DFT results

When Ag$_2$Ga$_2$TeSe$_3$ in C2 is calculated with r2SCAN and r2SCAN+rVV10 (remark: signs depend on the cell's orientation), the linear EO (Pockels) coefficient r$_{61}$ is 2.21 pm/V and the linear EO (Pockels) coefficient r$_{22}$ is -1.16 pm/V. We ran r2SCAN meta-GGA on FeGa$_2$Al$_6$ in P$\bar{6}$2m and found that its D$_{calc}$ is 4.27 g/cc, its formation energy ΔE$_{cp}$ relative to the most competing phases is 57 meV atom⁻¹, its atomisation energy per atom is 3.59 eV per atom and its N(E$_F$) is 0.23 per eV per atom. We ran HSE06 hybrid DFT on C$_8$H$_6$Cl$_4$CuN$_4$ in P2$_1$/c and found that its computed energy band gap is 3.30 eV. We ran r2SCAN meta-GGA on YAgSe$_2$ in P2$_1$2$_1$2$_1$ and found that its electron–LO-phonon coupling constant α$_e$ is 1.65, its polaron binding energy for electrons is 44 meV, its electron polaron effective mass is 1.4 mₑ, its hole Fröhlich coupling constant is 1.24, its hole-polaron binding energy E$_b$ is 33 meV and its effective mass of the hole polaron is 0.71 mₑ. We ran r2SCAN meta-GGA on Sc$_2$Zn$_3$Ga$_2$ in C2/m and found that its Sc-3d N(E$_F$) per eV per Sc atom is 0.82, its Zn-3d N(E$_F$) per eV per Zn atom is 0.012, its Ga-4s N(E$_F$) per eV per Ga atom is 0.017 and its Ga-4p N(E$_F$) per eV per Ga atom is 0.27. When PtSi(100) deposited on Sr$_2$Si(010) is calculated with r2SCAN+rVV10 (remark: this method failed a lab check: work of separation), the work of separation (WoS) is 2.37 J/m2. When YSc$_3$Ga$_2$ in Immm is calculated with r2SCAN meta-GGA, the electric field gradient V$_{zz}$ at Y is -2.35 ×10²¹ V/m² and the asymmetry parameter η of the Y EFG tensor is 0.64. When Ba3Sn5 in Fdd2 is calculated with r2SCAN meta-GGA, the average partial charge on barium by Bader partitioning is 1.26 e and the average partial charge on tin by Bader partitioning is -0.76 e. When Rh$_3$Zn$_2$Sb in P$\bar{3}$m1 (+1% uniaxial strain along [11-20]) is calculated with DFT (PBEsol) (remark: without LO-TO splitting), the highest optical phonon frequency at Γ is 207 1/cm. We ran r2SCAN meta-GGA on MgZrZn in P4/nmm (+4.5% shear strain between [100] and [001]) and found that its average nearest-neighbor distance is 2.819 Å, its shortest Mg nearest-neighbour distance is 2.773 Å and its distance from magnesium to the furthest atom in its first coordination sphere is 3.239 Å. We ran HSEsol on CsLiHg4Bi2 in P3m1 (on the lattice of CsNa4LiBi2) and found that its computed energy band gap is 0.00 eV. We ran HSE06 hybrid DFT on $\mathrm{S_{Zn}}$ in CdZnS$_2$ in Pna2$_1$ and found that its E(2-/-) - E$_{VBM}$ is 2.13 eV and its E$_{CBM}$ - E(2-/-) is 0.55 eV. When hole transport in Sr$_2$MgCrN$_4$ in Pmmn is calculated with r2SCAN + SOC (remark: The undoped crystal's own electrons and holes change the coefficient by 10 μV/K or more up to 10¹⁸ per cm³ at 900 K, and the second set's often at heavier doping and lower temperature too. Those values hang on the gap, and on giving electrons and holes the same relaxation time. r2SCAN usually makes a gap too narrow. HSE06 gives these bands a gap of 1.97 eV), the Seebeck coefficient at 300 K and a carrier concentration of 1e+18 cm⁻³ is 608 μV K⁻¹, the Seebeck coefficient at 300 K and a carrier concentration of 1e+19 cm⁻³ is 411 μV K⁻¹, the Seebeck coefficient at 300 K and a carrier concentration of 1e+20 cm⁻³ is 229 μV K⁻¹ and the Seebeck coefficient at 300 K and a carrier concentration of 1e+21 cm⁻³ is 93 μV K⁻¹. When the (001) surface of Ta2Nb3 in I4/mmm is calculated with r2SCAN meta-GGA, the surface energy is 2.42 J/m2. We ran r2SCAN+U on Sm$_2$MnRhO$_6$ in P2$_1$/c and found that its atomic volume is 11.8 Å^3/atom. When Sr$_4$MnSn$_3$O$_{12}$ in Im$\bar{3}$m is calculated with r2SCAN+U, the E_above_hull is 48 meV atom⁻¹, the D$_{calc}$ is 6.20 g/cc and the formation energy with SOC is -2.514 eV per atom. When Na2CaCoF6 in P21/c is calculated with r2SCAN+U, the mean Bader atomic volume of sodium is 8.4 Å^3, the mean Bader atomic volume of calcium is 11.4 Å^3, the mean Bader atomic volume of cobalt is 9.2 Å^3 and the mean Bader atomic volume of fluorine is 15.3 Å^3. We ran r2SCAN meta-GGA on Cs$_4$Mg$_3$H$_{10}$ in Cmce and found that its high-frequency relative permittivity is 3.22, its vibrational part of the static dielectric constant is 5.00, its refractive index is 1.79, its birefringence is 0.023, its normal-incidence reflectance below the band gap is 0.081 and its electronic part of the polarisability (α$_{el}$) is 31.9 Å³ per formula unit. We ran HSE06 hybrid DFT on SiC in P3m1 (-1% uniaxial strain along [1-100]) and found that its onset of the high-absorption region (α ≥ 10/μm) is 5.710 eV, its reflectance R at λ = 589 nm is 18.38 %, its real part of the complex refractive index at 589 nm is 2.501, its extinction coefficient at 589 nm is 0.000, its real part of the complex refractive index at 193 nm is 3.601 and its extinction coefficient at 193 nm is 0.519. In experiments on unstrained SiC (2H, P63mc), the refractive index is 2.6686 (at 500 nm). When CeEuTe$_6$ in Amm2 is calculated with r2SCAN+rVV10, the net spin moment is 0.00 μB/atom. We ran r2SCAN meta-GGA on CdZn(SCN)4 in I-4 and found that its electric field gradient V$_{zz}$ at S is 20.9 ×10²¹ V/m², its asymmetry parameter η of the S EFG tensor is 0.51, its unsigned quadrupole coupling constant (QCC) of S is 35.0 MHz and its frequency of the uppermost S NQR line is 18.3 MHz. When Ba$_4$SbTe$_2$I in P2/m is calculated with r2SCAN+rVV10, the atomic volume is 43.8 Å^3/atom. When BeGa$_2$P$_2$Se in Pmn2$_1$ is calculated with HSE06 hybrid DFT, the formation energy per atom is -0.63 eV per atom. When Sn$_3$Si$_6$C in Imm2 is calculated with DFT-LDA, the near-Fermi-level density of states (DOS, window half-width ≈ 0.2 eV) is 0.129 states/eV per atom.